HSE06 gives N on O's site in ZnAl2O4 spinel [Fd-3m] a zero phonon line (electron capture at charge 0) of 3.82 eV, a relaxation energy (electron capture at charge 0) of 1.37 eV, a mean phonon energy (electron capture at charge 0) of 75 meV, a lower bound on the Huang Rhys factor (electron capture at charge 0) of 18.1, a classical barrier to nonradiative capture (electron capture at charge 0) of 1.10 eV and an emission peak if radiative (electron capture at charge 0) of 2.46 eV.
r2SCAN with HSE06 band edges predicts that an oxygen monovacancy in Ba1 Hf2 O5 [C2/m, monoclinic] (4i site at (0.3, 0, 0.62)) (remark: further charges may be stable) has a zero phonon line (hole capture at charge +1) of 3.46 eV, a relaxation energy (hole capture at charge +1) of 1.22 eV, a mean phonon energy (hole capture at charge +1) of 46 meV, a lower bound on the Huang Rhys factor (hole capture at charge +1) of 26.5, a classical barrier to nonradiative capture (hole capture at charge +1) of 1.04 eV and an emission peak if radiative (hole capture at charge +1) of 2.25 eV.
r2SCAN+rVV10 with HSE06 band edges predicts that interstitial Se in CdZnSe2 [Pmn21] has a zero phonon line (electron capture at charge +1) of 1.60 eV, a relaxation energy (electron capture at charge +1) of 0.23 eV, a mean phonon energy (electron capture at charge +1) of 22 meV, a lower bound on the Huang Rhys factor (electron capture at charge +1) of 10.4, a classical barrier to nonradiative capture (electron capture at charge +1) of 2.03 eV and an emission peak if radiative (electron capture at charge +1) of 1.37 eV.
r2SCAN with HSE06 band edges gives Si on B's site in CsTaB2O6 [Pmn21] a zero phonon line (hole capture at charge 0) of 3.20 eV, a relaxation energy (hole capture at charge 0) of 1.87 eV, a mean phonon energy (hole capture at charge 0) of 62 meV, a lower bound on the Huang Rhys factor (hole capture at charge 0) of 30.0, a classical barrier to nonradiative capture (hole capture at charge 0) of 0.24 eV and an emission peak if radiative (hole capture at charge 0) of 1.33 eV.
r2SCAN+rVV10 with HSE06 band edges predicts that interstitial As in As2Se3 [P-1] has a zero phonon line (hole capture at charge -1) of 0.95 eV, a relaxation energy (hole capture at charge -1) of 0.18 eV, a mean phonon energy (hole capture at charge -1) of 20 meV, a lower bound on the Huang Rhys factor (hole capture at charge -1) of 9.3, a classical barrier to nonradiative capture (hole capture at charge -1) of 0.82 eV and an emission peak if radiative (hole capture at charge -1) of 0.77 eV.
r2SCAN with HSE06 band edges gives an oxygen monovacancy in high-temperature hexagonal barium aluminate (2c site (1/3, 2/3, 0.25)) (remark: further charges may be stable; The perfect crystal gains by a distortion that a defect or a carrier set off in another calculation, so it is probably unstable at 0 K, and these numbers are for the undistorted form) a zero phonon line (electron capture at charge +2) of 2.90 eV, a relaxation energy (electron capture at charge +2) of 1.87 eV, a mean phonon energy (electron capture at charge +2) of 34 meV, a lower bound on the Huang Rhys factor (electron capture at charge +2) of 54.3, a classical barrier to nonradiative capture (electron capture at charge +2) of 0.14 eV and an emission peak if radiative (electron capture at charge +2) of 1.03 eV.
r2SCAN with HSE06 band edges gives N on P's site in NaP [P212121] (site 4a at 0.11 0.56 0.53) a zero phonon line (hole capture at charge -1) of 1.36 eV, a relaxation energy (hole capture at charge -1) of 0.81 eV, a mean phonon energy (hole capture at charge -1) of 18 meV, a lower bound on the Huang Rhys factor (hole capture at charge -1) of 45.0, a classical barrier to nonradiative capture (hole capture at charge -1) of 0.09 eV and an emission peak if radiative (hole capture at charge -1) of 0.55 eV.
r2SCAN+rVV10 with HSE06 band edges gives S vacancy in Ba3SnTeS4 [Cmcm] (site 8g at 0.23 0.23 0.25) (remark: further charges may be stable) a zero phonon line (electron capture at charge +2) of 1.67 eV and a classical barrier to nonradiative capture (electron capture at charge +2) of 0.04 eV.
r2SCAN with HSE06 band edges predicts that a hydrogen monovacancy in H6 Na2 Pt1 [Fm-3m, cubic] has a zero phonon line (hole capture at charge 0) of 2.33 eV, a relaxation energy (hole capture at charge 0) of 1.19 eV, a mean phonon energy (hole capture at charge 0) of 94 meV, a classical barrier to nonradiative capture (hole capture at charge 0) of 0.27 eV, an emission peak if radiative (hole capture at charge 0) of 1.14 eV and an emission width at 300 K (hole capture at charge 0) of 0.81 eV.
r2SCAN+rVV10 with HSE06 band edges predicts that fluorine at the tellurium position in Sb1 Sc1 Te3 [Pnma, orthorhombic] (crystallographic site 4c, frac. coords. [0.49, 0.25, 0.62]) has a zero phonon line (hole capture at charge -1) of 0.68 eV, a relaxation energy (hole capture at charge -1) of 0.34 eV, a mean phonon energy (hole capture at charge -1) of 11 meV, a lower bound on the Huang Rhys factor (hole capture at charge -1) of 30.7, a classical barrier to nonradiative capture (hole capture at charge -1) of 0.09 eV and an emission peak if radiative (hole capture at charge -1) of 0.34 eV.
r2SCAN+rVV10 with HSE06 band edges predicts that a native sulfur interstitial in Ag1 Nb1 Rb2 S4 [Fddd, orthorhombic] (remark: further charges may be stable) has a zero phonon line (electron capture at charge +1) of 2.77 eV, a relaxation energy (electron capture at charge +1) of 0.35 eV, a mean phonon energy (electron capture at charge +1) of 31 meV, a lower bound on the Huang Rhys factor (electron capture at charge +1) of 11.0, a classical barrier to nonradiative capture (electron capture at charge +1) of 4.23 eV and an emission peak if radiative (electron capture at charge +1) of 2.42 eV.